DFT results

With r2SCAN, we obtain for Eu3 Fe1 O6 [Cmc2_1] a crystal density of 7.16 g/cm³, an energy relative to the most stable decomposition products of -6 meV per atom and an E_coh of 5.63 eV per atom.
Calculations on Br3 Se1 Y2 [Imm2] with rev-vdW-DF2 yield a crystal density of 4.60 g/cm³, an energy relative to the most stable decomposition products of 129 meV per atom and a D(EF) of 0.55 per eV per atom.
With rev-vdW-DF2, we obtain for Br2 C1 La2 [P-3m1] a crystal density of 5.32 g/cm³.
Calculations on Cd1 Ga4 S1 Sb4 [R3m] with r2SCAN+rVV10 yield a crystal density of 5.44 g/cm³, an energy relative to the most stable decomposition products of 8 meV per atom and an E_coh of 3.09 eV per atom.